Calculated properties

At the r2SCAN+U level, Ru₂VO₄F₂ (Pc) shows a mass density of 5.98 g cm⁻³, an energy relative to competing phases of 81 meV per atom and a DOS at the Fermi level of 0.24 per eV per atom.